Calculated properties

When LaTa2Al4 (I4/mmm) is calculated with r2SCAN meta-GGA, the E_above_hull is 75 meV/atom, the cohesive energy is 5.23 eV/atom, the density of states at the Fermi energy is 0.62 per eV per atom, the γ_band is 10.22 mJ/(mol K²), the calculated density is 7.49 g cm⁻³ and the formation energy per atom including spin-orbit coupling is -0.348 eV/atom.
We ran r2SCAN meta-GGA on full-Heusler Ru2VGe and found that its E_above_hull is 0.0 meV/atom, its cohesive energy is 5.71 eV/atom, its density of states at the Fermi energy is 0.65 per eV per atom, its γ_band is 6.16 mJ/(mol K²) and its calculated density is 10.1 g cm⁻³.
We ran r²SCAN+rVV10 on glassy B44N41H8C7 (2.928 g/cm3) (remark: a learned potential made the glass; the glass is under strong stress) and found that its vibrational entropy (300 K) is 0.612 k_B per atom and its zero-point vibrational energy is 165 meV/atom.
We ran DFT (PBEsol) on ordered CdAs0.75P1.25 (P2) and found that its mean linear thermal expansivity at 300 K is 7.532 ppm/°C, its heat-capacity-weighted average of the mode Grüneisen parameters at 300 K is 0.655, its isobaric heat capacity at 300 K is 68.55 J/(mol K) and its entropy at 298.15 K is 101.40 J/(mol K).
We ran r2SCAN meta-GGA on Y3Co2Al5 (P4/mbm) and found that its E_above_hull is 11 meV/atom, its cohesive energy is 4.47 eV/atom, its density of states at the Fermi energy is 0.58 per eV per atom, its γ_band is 13.6 mJ/(mol K²) and its calculated density is 4.65 g cm⁻³.
We ran PBEsol+DMFT on Co2Ag3Al3 (P4/mmm) and found that its coefficient of the T-linear term in the electronic heat capacity is 20.160 mJ/(mol K²).
When MgFe2B4 (Immm) is calculated with r2SCAN meta-GGA, the E_above_hull is 74 meV/atom, the cohesive energy is 5.27 eV/atom, the density of states at the Fermi energy is 0.25 per eV per atom, the γ_band is 4.13 mJ/(mol K²) and the calculated density is 5.01 g cm⁻³.
We ran r2SCAN meta-GGA on ZrNb3Co8 (P3m1) and found that its E_above_hull is 53 meV/atom, its cohesive energy is 5.32 eV/atom, its density of states at the Fermi energy is 0.83 per eV per atom, its γ_band is 23.4 mJ/(mol K²) and its calculated density is 8.79 g cm⁻³.
We ran PBEsol+DMFT on a (110) film of MgIr8 (~12 Å slab cut parallel to {100} of the cubic parent structure, with Co occupying the outermost Ir sites) and found that its coefficient of the T-linear term in the electronic heat capacity is 109.53 mJ/(mol K²).
When Ni4Ir (I4/m) is calculated with r2SCAN meta-GGA, the Cv(50 K) is 23.0 J/(mol K), the Cv(100 K) is 70.0 J/(mol K), the Cv(200 K) is 106.0 J/(mol K), the Cv(298 K) is 116.0 J/(mol K), the Cv(600 K) is 122.5 J/(mol K) and the Cv(1000 K) is 124.0 J/(mol K).
We ran a learned potential, quasi-harmonic to first order, at constant pressure, without any electrons' part, on a structure that the potential relaxed and DFT didn't on YAlTeO6 (P312) and found that its heat capacity at constant pressure at 300 K by a learned potential is 156.6 J/(mol K).
We ran PBEsol+DMFT on Sc4Fe2O (I4/mmm) (with the lattice vectors of Sc4Ga2O) and found that its coefficient of the T-linear term in the electronic heat capacity is 60.109 mJ/(mol K²).